Calculated properties

At the PET-OMat-S (machine-learned potential) level, Zn2Mg3Te5 (#119) shows a lowest zone-center optical phonon frequency (negative if imaginary) of 33.20 cm^-1.
At the PET-MAD-S 1.6+D3(BJ) (machine-learned potential) level, BSeF (#156) shows a lowest zone-center optical phonon frequency (negative if imaginary) of 210.4 cm^-1, a mean phonon thermal conductivity κ_ph at a temperature of 300 K of 17.30 W/mK, a κ_lat ⊥ c at 300 K of 25.07 W/mK, a lattice thermal conductivity parallel to c (300 K) of 1.766 W/mK and an isotopically pure lattice thermal conductivity κ_pure at 300 K, averaged over x, y and z of 18.08 W/mK.
At the r2SCAN level, LiC2S2 (#12) shows a lowest zone-center optical phonon frequency (negative if imaginary) of 53.36 cm^-1, an orientationally averaged electronic relative permittivity ε_r,∞ of 4.843 and a direction-averaged n(0) of 2.201.
According to r2SCAN, nickel germanide (NiGe) (#198) has a lowest zone-center optical phonon frequency (negative if imaginary) of 80.74 cm^-1.
At the HSE06 level, Y3Ru2Au (P4/mmm) (-1.5% uniaxial strain along [100]) shows a lowest zone-center optical phonon frequency (negative if imaginary) of 63.29 cm^-1.
At the PBEsol level, ZnRh4Mg2Si (#123) shows a lowest zone-center optical phonon frequency (negative if imaginary) of 121.1 cm^-1, a phonon-limited in-plane resistivity ρ_ab at 300 K of 4.763 uOhm cm, a ρ_ph(300 K) along c of 4.761 uOhm cm, an EPC constant λ of 0.131 and an electron mean free path (EMFP) at 300 K of 25.32 nm.
According to PET-OMat-S (machine-learned potential), SnAl3Ru4 (#47) has a lowest zone-center optical phonon frequency (negative if imaginary) of 85.32 cm^-1.
According to HSE06, MgLaNi2As2 (P-3m1) has a lowest zone-center optical phonon frequency (negative if imaginary) of 103.3 cm^-1.
At the PET-OMAD-S (machine-learned potential) level, ZnRh2Ba (#166) shows a lowest zone-center optical phonon frequency (negative if imaginary) of 40.59 cm^-1.
According to PBEsol, Mg3Ni2Rh (#123) has a lowest zone-center optical phonon frequency (negative if imaginary) of 119.3 cm^-1.
At the PET-MAD-S 1.6+D3(BJ) (machine-learned potential) level, Al5As3Sb2 (#160) (same cell size and shape as Ga5As3Sb2) shows a lowest zone-center optical phonon frequency (negative if imaginary) of 40.84 cm^-1.
At the PBEsol level, Pb3Ge2Sn (Imm2) shows a lowest zone-center optical phonon frequency (negative if imaginary) of 11.49 cm^-1.
At the HSE06 level, ZnCaSi (#74) shows a lowest zone-center optical phonon frequency (negative if imaginary) of -124.3 cm^-1.
According to r2SCAN, HfFeF6 (#166) (remark: doubtful: the run may have ended in a false, metastable or unconverged electronic or spin state) has a lowest zone-center optical phonon frequency (negative if imaginary) of -660.3 cm^-1.
According to r2SCAN, Na4Ag2PSb (Amm2) has a lowest zone-center optical phonon frequency (negative if imaginary) of 59.37 cm^-1.
According to r2SCAN, K4CsH5 (#12) (biaxially strained by -1.5% in the (001) plane, cell otherwise fixed) has a lowest zone-center optical phonon frequency (negative if imaginary) of 46.41 cm^-1, an orientationally averaged electronic relative permittivity ε_r,∞ of 2.694 and a direction-averaged n(0) of 1.641.